Simulation summary

Within MS2, FeB-type TiSi in Pnma is found to have a conventional cell volume of 117.4 Å³ and a number of atoms in the cell of 8. Ta5Ge3 in P6_3/mcm, No. 193 was studied in r2SCAN, where its unit-cell volume equals 265.6 Å³, its number of atoms in the cell equals 16 and its volume per atom equals 16.60 Å³. IrAu2 in I4/mmm, No. 139 was studied in MS0, where its volume of the conventional unit cell equals 94.26 Å³, its number of atoms in the cell equals 6 and its volume per atom equals 15.71 Å³. GdMg in P4/mmm, No. 123 was studied in r2SCAN+rVV10, where its volume of the conventional unit cell equals 55.82 Å³ and its number of formula units Z equals 1. scandium tantalate in P2_1/c, No. 14 was studied in PBEsol, where its unit cell volume (12 atoms) equals 141.9 Å³. lithium magnesium germanate in Pc, No. 7 was studied in r2SCAN, where its volume of the unit cell equals 173.6 Å³ and its number of atoms in the cell equals 16. Li2TiF6 in P42/mnm was studied in PET-MAD-S 1.6 (machine-learned potential), where its cell volume equals 189.4 Å³ and its number of formula units Z equals 2. Within PBEsol, TaSbO5 in I4mm, No. 107 is found to have a unit-cell volume of 262.1 Å³, a number of formula units Z of 2 and a volume per atom of 18.72 Å³. Within PBEsol, AgCu6 in C2/m, No. 12 is found to have a unit cell volume (14 atoms) of 171.4 Å³. ordered Ta0.25Nb0.75N in Cm, No. 8 was studied in MACE-MPA-0 (machine-learned potential), where its cell volume equals 175.6 Å³, its number of atoms in the cell equals 16 and its volume per atom equals 10.98 Å³. Within r2SCANh, Ti9SiO20 in Cmmm, No. 65 is found to have a unit cell volume of 602.4 Å³ and a number of formula units Z of 2. Ag4In3SnSb4 in Pm was studied in PET-OMAD-S (machine-learned potential), where its conventional cell volume (Z = 1) equals 272.6 Å³. Within HSE06, CuIn2AsSe2 in I-4m2, No. 119 is found to have a volume of the unit cell of 312.6 Å³, a number of formula units Z of 2 and a volume per atom of 26.05 Å³. niobium oxide dichloride in Pmn2_1, No. 31 was studied in r2SCAN, where its conventional cell volume (16 atoms) equals 342.1 Å³. Within r2SCAN+D4, Se in Pbam is found to have a cell volume (4 atoms) of 101.0 Å³ and a volume per atom of 25.25 Å³. Within r2SCAN, LaMnSbO in P4/nmm, No. 129 is found to have a volume of the unit cell (Z = 2) of 173.3 Å³.